According to r2SCAN meta-GGA, Sr5(AsO4)3F (space group P63/m) has a conventional cell volume (42 atoms) of 642.6 Å³ and a volume per atom of 15.30 Å³.
At the PBE+D3(BJ) level, hexagonal GaSe (space group P6_3/mmc) (remark: doubtful) shows a conventional cell volume (Z = 2) of 98.69 Å³ and a volume per atom of 24.67 Å³.
According to r2SCAN meta-GGA, monoclinic Ba2ZnF6 (space group P2_1/c) has a conventional cell volume of 306.9 Å³ and a number of formula units Z of 2.
According to r²SCAN+rVV10, orthorhombic La3BiTe2 (space group Immm) has a conventional cell volume of 415.4 Å³ and a number of atoms in the cell of 12.